DFT results

compound & space group & functional & result \\
\hline
LaSnSi & Cmcm & DFT-r2SCAN & tin 5p occupation number per atom 2.6; normalized first moment of the occupied Sn 5p projected density of states about E_F -2.30 eV; silicon 3p occupation number per atom 2.8; normalized first moment of the occupied Si 3p projected density of states about E_F -2.54 eV \\
Ni12B5As & Immm & DFT-r2SCAN & nickel 3d occupation number per atom 8.8; normalized first moment of the occupied Ni 3d projected density of states about E_F -2.33 eV; boron 2p occupation number per atom 2.7; normalized first moment of the occupied B 2p projected density of states about E_F -5.41 eV; arsenic 4s occupation number per atom 1.6; normalized first moment of the occupied As 4s projected density of states about E_F -13.28 eV \\
rhombohedral potassium cerium tin selenide K3Ce3SnSe8 & R-3m, rhombohedral & r2SCAN+rVV10 & potassium 3p occupation number per atom 6.0; normalized first moment of the occupied K 3p projected density of states about E_F -13.99 eV; cerium 5d occupation number per atom 1.8; tin 5s occupation number per atom 1.4 \\
monoclinic BiGa2O6As & C2/c, monoclinic & DFT-r2SCAN & bismuth 6s occupation number per atom 1.8; DOS-weighted average of E − E_VBM over occupied Bi 6s states -8.18 eV; bismuth 6p occupation number per atom 1.2; DOS-weighted average of E − E_VBM over occupied Bi 6p states -3.88 eV; gallium 4s occupation number per atom 0.5; DOS-weighted average of E − E_VBM over occupied Ga 4s states -6.22 eV \\
monoclinic magnesium hafnium zirconium nitride MgHf3Zr2N6 & C2/m, monoclinic & DFT-r2SCAN & hafnium 5d occupation number per atom 2.2; normalized first moment of the occupied Hf 5d projected density of states about E_F -5.04 eV; zirconium 4d occupation number per atom 2.5; normalized first moment of the occupied Zr 4d projected density of states about E_F -4.08 eV; nitrogen 2p occupation number per atom 4.2; normalized first moment of the occupied N 2p projected density of states about E_F -5.24 eV \\
cubic intermetallic ScRuPdAl & F-43m, cubic & DFT-r2SCAN & scandium 3d occupation number per atom 1.8; normalized first moment of the occupied Sc 3d projected density of states about E_F -2.82 eV; ruthenium 4d occupation number per atom 7.6; normalized first moment of the occupied Ru 4d projected density of states about E_F -2.21 eV; palladium 4d occupation number per atom 9.2; normalized first moment of the occupied Pd 4d projected density of states about E_F -4.26 eV \\
cubic CuSbSe & P213, cubic & DFT-r2SCAN & selenium 4p occupation number per atom 4.6; normalized first moment of the occupied Se 4p projected density of states about E_F -4.01 eV \\
rhombohedral intermetallic Ca2Au6Zn3 & R-3c, rhombohedral & DFT-r2SCAN & gold 5d occupation number per atom 9.8; normalized first moment of the occupied Au 5d projected density of states about E_F -4.77 eV; zinc 3d occupation number per atom 10; normalized first moment of the occupied Zn 3d projected density of states about E_F -7.73 eV \\